Calculated properties

tetragonal Nb$_2$TeSe$_8$ in No. 97 | r2SCAN+rVV10 | G-modulus: 8.7 GPa | Young's modulus E: 23.7 GPa | Poisson ratio (ν): 0.36 | density: 5.43 g/cc | bulk modulus −V(∂P/∂V): 27.4 GPa | universal anisotropy: 31
MgMnB2O5 in P-1 | r2SCAN+U | G-modulus: 52.3 GPa | Young's modulus E: 138 GPa | Poisson ratio (ν): 0.31 | density: 3.35 g/cc | bulk modulus −V(∂P/∂V): 115 GPa | universal anisotropy: 1.5
tetragonal MgVPd$_4$ in No. 123 | r²SCAN | G-modulus: 56.3 GPa | Young's modulus E: 150 GPa | Poisson ratio (ν): 0.33 | density: 9.28 g/cc | bulk modulus −V(∂P/∂V): 147 GPa | universal anisotropy: 1.3
tetragonal MgPd$_5$P in No. 123 | r²SCAN | G-modulus: 61.2 GPa | Young's modulus E: 163 GPa | Poisson ratio (ν): 0.33 | density: 9.25 g/cc | bulk modulus −V(∂P/∂V): 159 GPa | universal anisotropy: 0.68
cubic MnCoRhSi in No. 216 | r²SCAN | G-modulus: 96 GPa | Young's modulus E: 252 GPa
tetragonal BaIr$_4$In$_2$Ge$_4$ in No. 121 | r²SCAN | G-modulus: 83.8 GPa | Young's modulus E: 210 GPa | Poisson ratio (ν): 0.25 | density: 11 g/cc | bulk modulus −V(∂P/∂V): 141 GPa | universal anisotropy: 0.14
BiSb3Se6 in P21/m | r2SCAN+rVV10 | G-modulus: 10 GPa | Young's modulus E: 26 GPa
AuRhF6 in R-3 | r²SCAN | G-modulus: 20.6 GPa | Young's modulus E: 53.7 GPa | Poisson ratio (ν): 0.30 | density: 6.61 g/cc | bulk modulus −V(∂P/∂V): 44.5 GPa | universal anisotropy: 3.2
melilite-type Ca$_2$MgGe$_2$O$_7$ | r²SCAN | G-modulus: 19.4 GPa | Young's modulus E: 54.1 GPa | Poisson ratio (ν): 0.39 | density: 3.67 g/cc | bulk modulus −V(∂P/∂V): 85.4 GPa | universal anisotropy: 5.8
CoIr14Ga15Al in R3m | r²SCAN | G-modulus: 83 GPa | Young's modulus E: 222 GPa
trigonal Cs$_2$HfF$_6$ (cesium hexafluorohafnate) in No. 164 | r2SCAN+rVV10 | G-modulus: 15 GPa | Young's modulus E: 38 GPa
rhombohedral TlLaTe$_2$ in No. 166 | r2SCAN+rVV10 | G-modulus: 18 GPa | Young's modulus E: 46 GPa
tetragonal ZnGaAlSe$_4$ in No. 82 | r²SCAN | G-modulus: 27.8 GPa | Young's modulus E: 69.0 GPa | Poisson ratio (ν): 0.24 | density: 4.69 g/cc | bulk modulus −V(∂P/∂V): 44.8 GPa | universal anisotropy: 0.84
monoclinic Pt$_2$IrSe$_6$ in No. 12 | r2SCAN+rVV10 | G-modulus: 15.2 GPa | Young's modulus E: 41.7 GPa | Poisson ratio (ν): 0.37 | density: 8.94 g/cc | bulk modulus −V(∂P/∂V): 47.6 GPa | universal anisotropy: 22
orthorhombic ZnInON in No. 29 | r²SCAN | G-modulus: 47.3 GPa | Young's modulus E: 127 GPa | Poisson ratio (ν): 0.35 | density: 6.38 g/cc | bulk modulus −V(∂P/∂V): 137 GPa | universal anisotropy: 0.06
rhombohedral Ca$_4$Zn$_2$Ga in No. 166 | r²SCAN | G-modulus: 17.6 GPa | Young's modulus E: 44.0 GPa | Poisson ratio (ν): 0.25 | density: 3.08 g/cc | bulk modulus −V(∂P/∂V): 29.1 GPa | universal anisotropy: 0.14